crystal	space group	functional	remark	result
Sr2ZrRuO6	C2/m	GGA-PBE	-	volume of the conventional unit cell (20 atoms) 267.0 Å³
PtPb2	Fm-3m	rMS-RPBEl	-	unit cell volume (Z = 4) 306.0 Å³
VReMn	I4mm	r²SCAN	-	cell volume 81.84 Å³; number of atoms in the cell 6
SiC	Cm	Tersoff (force field)	doubtful: it relaxed to a cell whose proportions differ from the given one's by over 8%	unit cell volume 210.4 Å³; number of atoms in the cell 20
Ag3TaTe4	P-43m	r2SCAN+rVV10	-	cell volume 256.3 Å³; number of formula units Z 1
Mg3SiGe	Pmc21	GGA-PBEsol	-	volume of the conventional unit cell (Z = 2) 193.4 Å³; volume per atom 19.34 Å³
Ba2Ag3AuGa4	P-4m2	r²SCAN	-	unit cell volume 233.6 Å³; number of atoms in the cell 10
ScAgGa	Imm2	r²SCAN	-	unit-cell volume (12 atoms) 221.8 Å³
NaAlTe2	P-1	r²SCAN	-	unit-cell volume (Z = 8) 1046 Å³; volume per atom 32.70 Å³
Cd2Sc3Ag	P4/mmm	OFR2	-	conventional cell volume (Z = 1) 124.2 Å³
SnSSe	Cc	PBE+D3(BJ)	-	unit cell volume (12 atoms) 337.8 Å³
θ-TaN	P-6m2	r²SCAN	-	volume of the conventional unit cell 21.63 Å³; number of atoms in the cell 2; volume per atom 10.82 Å³
Na2CdCl4	Pbam	PBE+D3	-	unit cell volume (Z = 2) 334.1 Å³
Sc2Zn2AsSbO2	P4mm	PET-MAD-S 1.6 (machine-learned potential)	-	cell volume V (8 atoms) 132.8 Å³
Co5Al6	Immm	r2SCAN+rVV10	-	volume of the conventional unit cell (Z = 2) 265.3 Å³
Nb12SeS3	Fm-3	GFN1-xTB (tight binding)	-	unit-cell volume (64 atoms) 1233 Å³; volume per atom 19.27 Å³
KTlHgSe2	Pccm	r2SCAN+rVV10	-	cell volume 415.0 Å³; number of formula units Z 2; volume per atom 41.50 Å³
Ba2Mn3FeAs4	P42/mcm	r²SCAN	-	cell volume 458.4 Å³; number of formula units Z 2
Ru2Al3	I4/mmm	CHGNet 0.3.0 (machine-learned potential)	-	cell volume V (10 atoms) 139.1 Å³
LaPt3B	Pm-3m	HSE	-	cell volume (5 atoms) 85.01 Å³
MnFe2Ni9	P-3m1	SevenNet-l3i5 (machine-learned potential)	-	conventional cell volume 133.0 Å³; number of formula units Z 1
Mn2FeNi	Pmm2	MACE-MPA-0 (machine-learned potential)	-	cell volume 43.61 Å³; number of atoms in the cell 4
HfWTi2O8	Cm	r²SCAN	-	conventional cell volume 307.0 Å³; number of atoms in the cell 24
Sc2Ge2Te5	Cm	r2SCAN+rVV10	-	unit cell volume (Z = 12) 3093 Å³
Ga4B2As5Sb	P3m1	GGA-PBEsol	-	volume of the conventional unit cell (Z = 1) 242.9 Å³; volume per atom 20.24 Å³
CsPb(CO3)2	C2/c	r²SCAN	-	conventional cell volume (Z = 4) 647.2 Å³
SnSi5	Cmc21	SevenNet-l3i5 (machine-learned potential)	-	cell volume V 579.9 Å³; number of atoms in the cell 24
KIr4Zn2P2	P4/mmm	r²SCAN	-	unit cell volume 155.1 Å³; number of formula units Z 1; volume per atom 17.23 Å³
Ga3AlN2P2	Cmm2	PET-MAD-S 1.6 (machine-learned potential)	-	volume of the conventional unit cell 244.7 Å³; number of atoms in the cell 16; volume per atom 15.29 Å³
monoclinic Cu2GeS3	Cc	r²SCAN	-	volume of the conventional unit cell (Z = 4) 438.5 Å³
Sc3Zn2Si3	Cmcm	r²SCAN	-	cell volume V 541.8 Å³; number of atoms in the cell 32; volume per atom 16.93 Å³
Ca4PdAu3Al4Ge4	R3m	PET-MAD-S 1.6 (machine-learned potential)	-	unit cell volume (hexagonal axes, Z = 3) 1029 Å³